Simulation summary

formula & space group & functional & volume-specific absorption cross-section σ_abs/V of a small sphere in H₂O (400–700 nm) [μm²/μm³] & volume-specific absorption cross-section σ_abs/V of a small sphere in H₂O (700–1350 nm) [μm²/μm³] \\
\hline
Au4Ca2Ga3Ge & P-4m2 & DFT (r2SCAN) & 26 & 3.6 \\